DFT results

Q: What does r2SCAN+rVV10 give for ErHBrCl (space group P-3m1)?
A: The splitting of the top two valence bands is 0.23 eV.

Q: What does r2SCAN give for monoclinic Mg$_2$HfTiN$_4$ (space group P2/m)?
A: The splitting of the top two valence bands is 0.00 eV.